DFT results

r2SCAN predicts that Ag7Al2 (P-3m1) has a Fermi-level DOS projected onto Ag 4d orbitals (per eV per Ag atom) of 0.052 and a Fermi-level DOS projected onto Al 3p orbitals (per eV per Al atom) of 0.53.

r2SCAN gives YAu4 (I4/m) a plasma energy ħω_p of 4.83 eV, a square root of the mean-square Fermi velocity of 7.41 ×10⁵ m/s, a ρ0 × λ of 17.5 ×10⁻¹⁶ Ω m², a min. plasma freq. of 4.78 eV, a largest principal value of ωp of 4.86 eV and a resistivity–mean free path product along the best axis of 16.7 ×10⁻¹⁶ Ω m².

r²SCAN+rVV10 gives KAg2TaSe4 (Ama2) a DOS effective mass md* of the conduction band of 2.4 m₀, an effective density of states for electrons at T = 300 K of 9.2e+19 cm^-3, an E_CB2 − E_CB1 of 0.10 eV, a hole effective mass of 1.4 m₀, a valence-band density-of-states effective mass of 2.7 m₀ and a Nv at 300 K of 1.1e+20 cm^-3.

r2SCAN gives the (21-30) surface of BaHg5 (P6/mmm) a WF of 3.60 eV.

r2SCAN gives CrFe2Rh (Pmm2) a C_abs/V of a small sphere in water (400–700 nm) of 11 μm²/μm³ and a C_abs/V of a small sphere in water (700–1350 nm) of 3.6 μm²/μm³.

r²SCAN with HSE06 band edges gives a N dopant on an O site (N(O)) in rhombohedral Sr2Zr7O16 (No. 148) (6c site (0, 0, 0.43), most favorable growth conditions for this defect) (remark: further charges may be stable) a charge-state +3 formation energy (EF at the VB maximum) of -3.19 eV, a charge-state +2 formation energy (EF at the VB maximum) of -1.71 eV, a charge-state 0 formation energy (EF at the VB maximum) of 2.53 eV and a charge-state -1 formation energy (EF at the VB maximum) of 4.10 eV.

rev-vdW-DF2 predicts that monoclinic ordered HfSnS3.5Te0.5 (No. 8) has a volume of 24.1 Å³/atom.

r2SCAN predicts that rhombohedral ZrTi2Mo2N5 (No. 166) has a formation enthalpy of -1.21 eV atom⁻¹.

r2SCAN predicts that rhombohedral CaNiCu2 (No. 166) has a maximum phonon energy of 33 meV.

r2SCAN predicts that trigonal Ba3BiZr2O9 (No. 164) has a principal component of the electric field gradient at the bismuth site of -0.97 ×10²¹ V/m², an asymmetry parameter of the electric field gradient at Bi of 0.00, a modulus of the bismuth nuclear quadrupole coupling e²Qq/h of 9.86 MHz, a highest NQR transition frequency for Bi of 1.64 MHz, a principal component of the electric field gradient at the zirconium site of 0.46 ×10²¹ V/m² and an asymmetry parameter of the electric field gradient at Zr of 0.00.

WC predicts that tetragonal BeAg2TiSe4 (No. 121) has a calculated electronic band gap of 0.60 eV.

r²SCAN+rVV10 gives monoclinic C15H23NO (No. 5) a modulus of the nitrogen nuclear quadrupole coupling e²Qq/h of 4.29 MHz and a highest NQR transition frequency for N of 3.95 MHz.

r²SCAN+rVV10 predicts that the cubic calcium fluoride (111)/tetragonal cesium azide (100) interface has an ideal work of separation (W_sep) of 0.341 J/m2, a shortest interatomic distance across the interface of 2.55 Å and an interface dipole potential step ΔV of 0.547 eV.

r²SCAN with HSE06 band edges gives Se vacancy in ullmannite-type IrSbSe (P213) (in the growth that favours it most) (remark: further charges may be stable) a formation energy with the Fermi level at midgap of 2.81 eV.

r2SCAN predicts that hexagonal YNi3AlB (No. 191) has an imaginary part of the interband dielectric function at 3 eV of 10 and an imaginary part of the interband dielectric function at 5 eV of 7.4.

r²SCAN+rVV10 gives P63/mmc Ti(0001) on P-4m2 CdZnTe2(100) [zincblende (110)], fit 2 a shortest interatomic distance across the interface of 2.62 Å and an interface dipole potential step ΔV of 0.446 eV.

r2SCAN gives tetragonal Pd4Pt4Ga (No. 139) a real dielectric function ε1(633 nm) of -16 and an imaginary part of the dielectric constant at a wavelength of 633 nm of 18.

r2SCAN gives orthorhombic CsAc2F7 (No. 65) a hole eff. mass (a direction) of 1.2 m₀ and a b-axis hole effective mass of 24 m₀.

r2SCAN gives orthorhombic Nb6MoRu5 (No. 71) an average interband dielectric loss factor ε″ over the 800–2500 nm band of 50.

r²SCAN+rVV10 shifted to the HSE06 gap predicts that vacancy-ordered double perovskite Rb2SnBr6 (No. 225) has a long-wavelength index of refraction of 1.88, a high-frequency relative permittivity of 3.55, a refractive index at 589 nm of 1.96, an energy at which direct absorption first reaches 1 per micrometre of 2.76 eV, a calculated absorption onset relative to the band gap of 0.53 eV and an energy at which direct absorption first reaches 10 per micrometre of 3.67 eV.

HSE06 predicts that orthorhombic TaWTi (No. 38) has a density of states within about 0.2 eV of the Fermi energy of 0.821 states/eV per atom.

HISS predicts that trigonal CoNiCuSn2 (No. 156) (+2% isotropic strain within the (11-20) plane) has a calculated electronic band gap of 0.00 eV.

r2SCAN predicts that tetragonal Sr3TiIrO7 (No. 107) has a number of electrons in occupied 3d states per Ti atom of 2.0, an occupied Ti 3d band center relative to the Fermi level of -4.79 eV, a number of electrons in occupied 5d states per Ir atom of 6.7, an occupied Ir 5d band center relative to the Fermi level of -4.20 eV, a number of electrons in occupied 2p states per O atom of 5.1 and an occupied O 2p band center relative to the Fermi level of -3.95 eV.

r2SCAN predicts that hexagonal Ta2Cr3Cu (No. 194) has a principal component of the electric field gradient at the tantalum site of -3.80 ×10²¹ V/m², an asymmetry parameter of the electric field gradient at Ta of 0.05, a modulus of the tantalum nuclear quadrupole coupling e²Qq/h of 292 MHz, a highest NQR transition frequency for Ta of 62.5 MHz, a principal component of the electric field gradient at the chromium site of -1.98 ×10²¹ V/m² and an asymmetry parameter of the electric field gradient at Cr of 0.50.